DFT results

Formula & Functional & Remark & Insulator density [g/cm³] & Insulator's optical permittivity \\
\hline
amorphous Mg0.9Ga0.1O1.05 on GaN & r2SCAN & a learned potential made the glass & 3.166 & 2.950 \\